Task: estimate the r²SCAN result for La2Pd2Zn15 (R-3m, rhombohedral).
Answer: imaginary part of the interband dielectric function at 0.5 eV 126, imaginary part of the interband dielectric function at 0.75 eV 84, imaginary part of the interband dielectric function at 1 eV 57, imaginary part of the interband dielectric function at 1.25 eV 35, imaginary part of the interband dielectric function at 1.5 eV 27 and imaginary part of the interband dielectric function at 2 eV 21